Calculated properties

Compound & Symmetry & Case & Method & Electronic heat capacity coefficient [mJ/(mol K²)] \\
\hline
Nb3Fe2Cu & P4/mmm & on the lattice of Hf3Fe2Cu & PBEsol+DMFT & 45.036 \\